Simulation summary

## Sr3SnTe4 (Fmm2)
r2SCAN+rVV10 results
conventional cell volume (Z = 4): 1162 Å³

## Ra2ScTaO6 (Fm-3m)
DFT (r2SCAN) results
cell volume (Z = 4): 578.8 Å³

## BaHgBe2F8 (C2/m)
DFT (r2SCAN) results
volume of the unit cell (Z = 2): 343.7 Å³

## Ag (Fm-3m)
DFT (r2SCAN) results
volume of the unit cell (4 atoms): 69.24 Å³

## Nb2Co4P3 (P-62m)
DFT (r2SCAN) results
conventional cell volume: 434.2 Å³
number of atoms in the cell: 36

## Hf2MoPd (P4/mmm)
DFT-PBEsol results
volume of the conventional unit cell: 70.56 Å³
number of formula units Z: 1

## Zn2Sc2Zr (I4/mmm)
SevenNet-l3i5 (machine-learned potential) results
cell volume (Z = 2): 202.4 Å³

## scrutinyite-type tin(IV) oxide
SevenNet-l3i5 (machine-learned potential) results
unit cell volume: 148.6 Å³
number of atoms in the cell: 12

## cubic trilithium antimonide
DFT (r2SCAN) results
unit-cell volume: 280.3 Å³
number of atoms in the cell: 16
volume per atom: 17.52 Å³

## tribarium tungstate (Ba3WO6) (R-3)
DFT (r2SCAN) results
volume of the conventional unit cell (hexagonal axes): 1110 Å³
number of formula units Z: 6
volume per atom: 18.51 Å³

## rubidium hexafluoroarsenate(V) (RbAsF6) (R-3)
DFT-PBEsol results
remark: doubtful: two programs disagree under PBEsol
cell volume (hexagonal axes): 377.8 Å³
number of atoms in the cell: 24

## Ta4V2Ge3C3 (C2/c)
DFT (r2SCAN) results
volume of the unit cell: 641.8 Å³
number of atoms in the cell: 48
volume per atom: 13.37 Å³

## Cs2PdSb2 (Cmcm)
DFT (r2SCAN) results
unit cell volume: 802.3 Å³
number of formula units Z: 4

## Cd4TeSeS2 (I-42m)
DFT (r2SCAN) results
cell volume: 456.0 Å³
number of formula units Z: 2

## Ca2Co4Si2GeSb (Amm2)
DFT-PBEsol results
unit-cell volume: 317.0 Å³
number of formula units Z: 2

## Sc3Mg2Ni2 (Cmmm)
DFT (r2SCAN) results
volume of the conventional unit cell (14 atoms): 272.3 Å³

## LaAlO (P4/nmm)
N12 results
cell volume V: 128.8 Å³
number of formula units Z: 2

## hcp elemental erbium
vdW-DF3-opt2 results
volume of the unit cell (2 atoms): 58.94 Å³

## VRh (Pm-3m)
MS2 results
unit cell volume (2 atoms): 28.01 Å³
volume per atom: 14.01 Å³

## K2PbSeSO8 (R3m)
DFT-PBEsol results
unit cell volume (hexagonal axes): 569.2 Å³
number of atoms in the cell: 39

## FeRuN4 (P2_12_12)
PET-OMat-S (machine-learned potential) results
unit cell volume: 100.9 Å³
number of atoms in the cell: 12

## KSiN2H (Pca2_1)
r2SCAN+rVV10 results
unit cell volume (Z = 4): 235.4 Å³
volume per atom: 11.77 Å³

## LuIr2Ge2 (P4/nmm)
DFT (r2SCAN) results
conventional cell volume (Z = 2): 174.3 Å³

## Rb2SrIn (P4/mmm)
HISS+SOC results
unit cell volume (Z = 1): 233.7 Å³